At the DFT (PBE) level, a 2D sheet of molybdenum disulfide (MoS₂) shows an electron affinity of 4.20 eV.
According to rSCAN, a 2D sheet of ordered W₀.₅Mo₀.₅Te₂ (Pmma, no. 51) (2 layers) has a surface electron affinity of 3.85 eV.